* GaO [P41212]: r2SCAN meta-GGA linear thermal expansion coefficient α_a at 300 K -0.8 10⁻⁶/K, b-axis CTE at 300 K -0.8 10⁻⁶/K, linear thermal expansion coefficient along the c axis at 300 K 1.7 10⁻⁶/K